Computed values

Formula & Space group & Theory & Result \\
\hline
D022 Pd3Ta & I4/mmm & MACE-MPA-0 (machine-learned potential) & unit cell volume 124.3 Å³; number of atoms in the cell 8; volume per atom 15.54 Å³ \\
Ta5Au7 & C2/m & PBEsol & unit cell volume (Z = 2) 405.9 Å³ \\